* Fe₂(SeO₃)₃ [No. 176]: BLYP ΔH_f -0.9 eV per atom; vs experiment: Fe2(SeO3)3 (phase not stated): formation enthalpy -1706.2 kJ/mol (298 K)
* Mn2O3 [Pbca]: revPBE+D3 (remark: D3 may have made this false) ΔH_f -1.6 eV per atom; vs experiment: formation enthalpy -958 kJ/mol (orthorhombic)